r2SCAN gives Ce2Ni12P7 [P-6, no. 174] a states at the Fermi level of 0.66 per eV per atom.
r2SCAN predicts that AgNiPt2 [R3m, no. 160] has a states at the Fermi level of 0.69 per eV per atom.
r2SCAN gives Sr3ZnRhO6 [R-3c] a states at the Fermi level of 0.42 per eV per atom.
r2SCAN+rVV10 gives La3Sb [Pm-3m, no. 221] a states at the Fermi level of 1.11 per eV per atom.
r2SCAN predicts that Hf2Ti2N3 [C2/m] has a states at the Fermi level of 0.42 per eV per atom.
r2SCAN+rVV10 gives BrCGd [C2/m, no. 12] a states at the Fermi level of 0.28 per eV per atom.
r2SCAN predicts that Ag3SeF2 [Immm] has a states at the Fermi level of 0.24 per eV per atom.
r2SCAN predicts that AsBaGaIr2 [I4mm, no. 107] has a states at the Fermi level of 0.21 per eV per atom.
r2SCAN predicts that B2 MnV has a states at the Fermi level of 0.62 per eV per atom.
r2SCAN predicts that B2CErNi2 [I4/mmm, no. 139] has a states at the Fermi level of 0.55 per eV per atom.
r2SCAN predicts that Ag2Mg5 [Ibam, no. 72] has a states at the Fermi level of 0.35 per eV per atom.
r2SCAN predicts that As2Cu8P [Immm, no. 71] has a states at the Fermi level of 0.23 per eV per atom.
r2SCAN gives Co7Ru [Fm-3m, no. 225] a states at the Fermi level of 0.64 per eV per atom.
r2SCAN+rVV10 predicts that Y3MgIn3Te8 [R-3m] has a states at the Fermi level of 0.45 per eV per atom.
r2SCAN gives CoGe4 [P3_121, no. 152] a states at the Fermi level of 0.22 per eV per atom.
r2SCAN gives C3WY3 [Cmcm, no. 63] a states at the Fermi level of 0.31 per eV per atom.